Simulation summary

At the SCAN level, orthorhombic WNbRuNi (Pmmm) shows a unit cell volume (Z = 1) of 56.71 Å³ and a volume per atom of 14.18 Å³.
At the r2SCAN+rVV10 level, tetragonal LaRuSi (P4/nmm) shows a unit cell volume (6 atoms) of 127.5 Å³ and a volume per atom of 21.25 Å³.
According to MACE-MPA-0 (machine-learned potential), monoclinic ordered Sn₀.₂₅Ge₀.₂₅Si₀.₅O₂ (Pm) has a unit cell volume of 114.6 Å³ and a number of atoms in the cell of 12.
At the r2SCAN level, tetragonal BaLa₄Cu₅O₁₂ (P4/m) shows a unit cell volume (Z = 1) of 288.4 Å³ and a volume per atom of 13.11 Å³.
According to PBEsol, Cd3PCl3 (Pm) has a unit cell volume (Z = 1) of 211.5 Å³.
At the PBE level, LiF (Fm-3m) shows a unit cell volume of 67.18 Å³ and a number of atoms in the cell of 8.
At the r2SCAN+SOC level, YScRuAg (P4mm) shows a unit cell volume (Z = 1) of 79.53 Å³.
According to PBEsol, trigonal In₆N₂PAs₃ (P3m1) has a unit cell volume (Z = 1) of 277.3 Å³.